Simulation summary

Calculations on ordered SnSb0.5As1.5 (space group I4/mmm, No. 139) with r²SCAN+rVV10 yield a degree of current spin polarization (negative when minority-spin dominated) of 0.00 %, an rms electron velocity at the Fermi level of 13.33 10⁵ m/s, a minimum plasma frequency over all directions of 8.52 eV, a resistivity × mean free path (ρλ) of 9.3 10⁻¹⁶ Ω m², a product of bulk resistivity and mean free path along the most favourable axis of 9.1 10⁻¹⁶ Ω m² and a ρ0λ along the worst transport axis of 9.6 10⁻¹⁶ Ω m². With r²SCAN+rVV10, we obtain for LiHfS2 (space group R3m, No. 160) a degree of current spin polarization (negative when minority-spin dominated) of 0.00 %, an rms electron velocity at the Fermi level of 6.31 10⁵ m/s, a minimum plasma frequency over all directions of 1.18 eV, a resistivity × mean free path (ρλ) of 17.0 10⁻¹⁶ Ω m², a product of bulk resistivity and mean free path along the most favourable axis of 11.7 10⁻¹⁶ Ω m² and a ρ0λ along the worst transport axis of 188.0 10⁻¹⁶ Ω m².